Calculated properties

1. WNiPd in #63: r²SCAN reflectivity for light of wavelength 450 nm 58 %, reflectivity for light of wavelength 550 nm 58 %, reflectivity for light of wavelength 633 nm 58 %, reflectivity for light of wavelength 650 nm 58 %
2. Na4LiCe3O8 in #166: r2SCAN+U density of states at the Fermi level 0.51 per eV per atom
3. HfNbN in #129: r²SCAN cell volume per atom 14.1 Å3/atom
4. BaAgGe in #44: r²SCAN ε2^inter(3 eV) 14, ε2^inter(5 eV) 4.9
5. Ba2CdAs2 in #36: r2SCAN with spin–orbit coupling (remark: The undoped crystal's own electrons and holes change the coefficient by 10 μV/K or more up to 10¹⁸ per cm³ at 900 K, and the second set's often at heavier doping and lower temperature too. Those values hang on the gap, and on giving electrons and holes the same relaxation time. r2SCAN usually makes a gap too narrow. HSE06 gives these bands a gap of 1.03 eV) intrinsic thermopower at 600 K -325 μV/K, intrinsic thermopower at 900 K -240 μV/K
6. YZr2Ir2In3 in Amm2: r²SCAN In 5s electron count per atom (filled states) 1.1, occupied In 5s band center relative to the Fermi level -5.93 eV, In 5p electron count per atom (filled states) 2.2, occupied In 5p band center relative to the Fermi level -2.78 eV
7. Ba2MnP2 in Ibam: r2SCAN+rVV10 electron band mass 0.47 m_e
8. GaAs/In0.125Al0.875As0.625P0.375 on GaAs(001): HSE06 with spin–orbit coupling conduction-band edge of the second layer above that of the first layer 0.042 eV, valence-band edge of the first layer above that of the second layer 0.635 eV, calculated band gap of the first layer 1.304 eV, calculated band gap of the second layer 1.982 eV